MnFeIr4Co2 (Pmmm), 2/2 superlattice by r²SCAN+rVV10 (remark: not the ground state; doubtful) -> ΔHf -0.07 eV per atom
Ca2Pt3As (R-3m) by r2SCAN -> ΔHf -0.97 eV per atom
Ta2Ni9Cu (P4/mmm) by r2SCAN -> ρλ along the worst axis 35.4 ×10⁻¹⁶ Ω m², current spin polarisation P -7 %
vendidaite (Al2(SO4)(OH)3Cl·6H2O), (010) surface plane, top layer 2 H, then 2 O, from the bulk band edges by HSE06 -> valence band maximum below the vacuum level 8.24 eV
BaMgBiH (P4/nmm) by r2SCAN -> ΔHf -0.79 eV per atom
PaS2I (Pmmn) by r²SCAN+rVV10 -> vibrational contribution to the free energy at 50 K 30 meV atom⁻¹, vibrational contribution to the free energy at 100 K 25 meV atom⁻¹, vibrational contribution to the free energy at 200 K 3 meV atom⁻¹, vibrational contribution to the free energy at 298 K -30 meV atom⁻¹, vibrational contribution to the free energy at 600 K -172 meV atom⁻¹, vibrational contribution to the free energy at 1000 K -420 meV atom⁻¹
CoPt2 (Immm) by r2SCAN -> mean atomic volume 14.1 Å3/atom
α-Bi2O2(SeO3) (Aem2), interstitial lithium atom by r²SCAN+rVV10 with HSE06 band edges (remark: further charges may be stable) -> zero-phonon line for hole capture in charge state 0 3.18 eV, Franck–Condon relaxation energy on hole trapping by the 0 charge state 1.86 eV, average vibrational quantum for hole capture by a center of charge 0 40 meV, lower limit of the Huang-Rhys parameter for hole capture at q = 0 46.0, classical energy barrier for hole capture by multiphonon emission at charge 0 0.24 eV, emission peak energy for radiative hole capture in charge state 0 1.32 eV
Zr6N (P-31m) by r2SCAN -> bulk modulus K 112 GPa
FePtO2 (R-3m) by r²SCAN+U -> mean atomic volume 11.6 Å3/atom
CaNiPt2 (R-3m) by r2SCAN -> C11 257 GPa, C12 110 GPa, C13 89.0 GPa, C33 252 GPa, C44 57.6 GPa, C14 9.3 GPa
LaPdAs (P-6m2) by r2SCAN -> mean atomic volume 22.5 Å3/atom